Hf3Si in P42/n, (130) surface; r²SCAN; electron work function 3.69 eV
Ca3Ga3Al2 in Cmcm, orthorhombic, (001)-oriented surface, CaGa termination above Ca; r²SCAN; electron work function 3.18 eV
Cu3Au-type NbIr3, (211)-oriented surface; r²SCAN; electron work function 4.79 eV
Hg2SeS in P3m1, (0001) surface, ending in Hg over S; r²SCAN+rVV10; electron work function 3.45 eV